Within DFT-HSE06, Ba1 In3 La1 Zn1 [P3m1] is found to have a cell volume (6 atoms) of 180.6 Å³.
Within r2SCAN+rVV10, C18H32CdN6O6S2 [P-1] is found to have a cell volume of 553.1 Å³, a number of formula units Z of 1 and a volume per atom of 8.510 Å³.
Within DFT (LDA), germanium diphosphide [Pa-3] is found to have a cell volume of 204.3 Å³, a number of atoms in the cell of 12 and a volume per atom of 17.03 Å³.
Within DFT-HSE06, F6 Mn1 Sn1 [P-1] is found to have a cell volume of 129.7 Å³ and a number of formula units Z of 1.
Within DFT-PBEsol, As1 Mg2 P1 Rb2 [P4mm] is found to have a cell volume of 162.7 Å³ and a number of formula units Z of 1.
Cl2 Cs1 F1 [P4/mmm] was studied in r2SCAN+rVV10, where its cell volume equals 117.9 Å³ and its number of atoms in the cell equals 4.
Within DFT-r2SCAN, Cd2 Sn1 Te5 Zn2 [R3m] is found to have a cell volume (hexagonal axes) of 1027 Å³ and a number of atoms in the cell of 30.
Within r2SCAN+rVV10, Cu2 Mo2 S5 [P-1] is found to have a cell volume of 1227 Å³, a number of atoms in the cell of 72 and a volume per atom of 17.04 Å³.
Within DFT-PBEsol, As2 Br1 I1 Zn4 [I-4] is found to have a cell volume of 408.0 Å³ and a number of formula units Z of 2.
Within DFT-PBE, Al3 Dy3 Pt1 Si2 [P-62m] is found to have a cell volume of 174.7 Å³ and a number of formula units Z of 1.
Al9 Mo1 Rh1 W1 [P312] was studied in MS0, where its cell volume (12 atoms) equals 179.2 Å³.
Within r2SCAN+rVV10, Tl2HI2 [C2/m] is found to have a cell volume of 675.6 Å³ and a number of atoms in the cell of 20.
Al6 W1 Zr1 [P4/mmm] was studied in SevenNet-l3i5 (machine-learned potential), where its cell volume equals 129.3 Å³ and its number of atoms in the cell equals 8.
Co5 Fe7 Pt2 [P4/mmm] was studied in SevenNet-0 (machine-learned potential), where its cell volume (14 atoms) equals 168.0 Å³.
C1 N1 Nb1 Ti1 [I-4m2] was studied in DFT-r2SCAN, where its cell volume (Z = 4) equals 166.5 Å³.
Br1 Li1 S1 Zn1 [P3m1] was studied in DFT-r2SCAN, where its cell volume (Z = 1) equals 86.92 Å³.